Computed values

When YZrAs (space group P4/nmm) is calculated with r2SCAN, the formation energy is -1.14 eV/atom.
We ran revPBE on LuCoC2 (space group Amm2) and found that its formation energy is -0.28 eV/atom.
We ran r2SCAN on IrPd2Sn4 (space group R-3m) and found that its formation energy is -0.34 eV/atom.
When NbTcSe4 (space group Cm) is calculated with r2SCAN+rVV10, the formation energy is -0.74 eV/atom.
When ScZn2 (space group P-62m) is calculated with r2SCAN, the formation energy is -0.39 eV/atom.
When RaTeF (space group C2/m) is calculated with r2SCAN+rVV10, the formation energy is -2.73 eV/atom.
We ran BEEF-vdW on Ta2CrRu (space group P4/mmm) and found that its formation energy is -0.30 eV/atom.
We ran PET-MAD-S 1.6+D3(BJ) (machine-learned potential) on MgCd2HgSe4 (space group P3m1) and found that its formation energy is -0.80 eV/atom.